Simulation summary

When tetragonal Fr3MnH5 [#140] is calculated with r²SCAN+rVV10, the nearest neighbours (Mn–H) is 1.77 Å and the nearest neighbours (Fr–H) is 3.07 Å.